When monoclinic In1 Se6 Sn3 (space group P2_1/m) is calculated with r2SCAN+rVV10, the unit cell volume (20 atoms) is 538.6 Å³ and the volume per atom is 26.93 Å³.

We ran DFT (PBEsol) on Al4AsP2Sb (space group Amm2) and found that its unit cell volume is 369.6 Å³ and its number of formula units Z is 2.

When Co2ZrTl (space group Fm-3m) is calculated with r2SCAN meta-GGA, the unit cell volume (Z = 4) is 255.7 Å³ and the volume per atom is 15.98 Å³.

We ran r2SCAN+rVV10 on orthorhombic Rb1 Te4 (space group Pbcm) and found that its unit cell volume (Z = 16) is 3230 Å³.